GGA-PBE predicts that orthorhombic Ni5Ga3 [Cmmm, #65] has a conventional cell volume (16 atoms) of 192.0 Å³ and a volume per atom of 12.00 Å³.
r2SCAN meta-GGA gives tetragonal Sr2LaGa2N3 [I4/mmm, #139] a unit-cell volume (16 atoms) of 296.6 Å³.
GGA-PBEsol gives monoclinic tungsten trioxide [P2_1/c, #14] a conventional cell volume (Z = 4) of 218.3 Å³.
AM05 gives hcp erbium a unit-cell volume of 58.98 Å³ and a number of atoms in the cell of 2.
PET-MAD-S 1.6 (machine-learned potential) gives monoclinic Pb3STe2 [C2/m, #12] a volume of the conventional unit cell (12 atoms) of 387.3 Å³.
r²SCAN+rVV10 predicts that monoclinic In4As2Se3 [P2_1, #4] has a cell volume V of 515.9 Å³ and a number of formula units Z of 2.
CHGNet 0.3.0 (machine-learned potential) gives B2 AlNi [Pm-3m, #221] a volume of the unit cell (2 atoms) of 24.05 Å³.
r2SCAN meta-GGA gives D03 Cu3Al a unit cell volume of 193.3 Å³ and a number of atoms in the cell of 16.
MACE-MPA-0 (machine-learned potential) gives monoclinic Ag2ZnSiS3Se [Cm, #8] a cell volume (Z = 2) of 357.2 Å³ and a volume per atom of 22.33 Å³.
r²SCAN+rVV10 gives tetragonal ZrMoO2(PO4)2 [P4/n, #85] a conventional cell volume of 331.2 Å³ and a number of atoms in the cell of 28.
r²SCAN+rVV10 gives karrooite (magnesium dititanate) [Cmcm, #63] a unit cell volume (Z = 4) of 361.0 Å³.
r2SCAN meta-GGA gives hexagonal Li5Si [P-62m, #189] a unit cell volume (Z = 1) of 95.06 Å³.
GGA-PBEsol predicts that triclinic WHfMoO6 [P1, #1] (remark: not the ground state) has a unit-cell volume (Z = 1) of 165.3 Å³.
HSE06 hybrid DFT predicts that β-cristobalite aluminum phosphate has a unit cell volume of 419.6 Å³, a number of formula units Z of 4 and a volume per atom of 17.48 Å³.
vdW-DF3-opt2 gives B2 HfCo [Pm-3m] a cell volume (Z = 1) of 30.40 Å³.
BEEF-vdW gives orthorhombic CuCoSnS4 [Imma, #74] a conventional cell volume of 518.7 Å³ and a number of formula units Z of 4.
r2SCAN meta-GGA gives tetragonal YTiSi [P4/nmm, #129] (remark: doubtful: the cells may be in different spin or electronic states, so their differences needn't come from the stated change) a unit cell volume of 124.1 Å³ and a number of formula units Z of 2.
GGA-PBEsol predicts that B2 GdCd has a unit cell volume of 51.22 Å³, a number of atoms in the cell of 2 and a volume per atom of 25.61 Å³.
r2SCAN meta-GGA predicts that Fe2CoSn [F-43m] has a volume of the conventional unit cell (Z = 4) of 213.0 Å³.
r²SCAN+rVV10 gives monoclinic CuPO4 [C2/c, #15] a conventional cell volume of 287.3 Å³ and a number of formula units Z of 4.
r²SCAN+rVV10 gives tetragonal Mn2BeAs2 [P4_2/nmc, #137] a cell volume of 176.6 Å³, a number of atoms in the cell of 10 and a volume per atom of 17.66 Å³.
PET-OMat-S (machine-learned potential) gives orthorhombic Sc4SiPS2 [Fmmm, #69] a cell volume of 597.8 Å³ and a number of atoms in the cell of 32.
r2SCAN meta-GGA gives orthorhombic Cu2CdSiTe4 [Ama2, #40] a cell volume V (Z = 4) of 899.9 Å³ and a volume per atom of 28.12 Å³.
r²SCAN+rVV10 predicts that Cs4AgAuP2 [C2/m] has a cell volume (16 atoms) of 537.6 Å³ and a volume per atom of 33.60 Å³.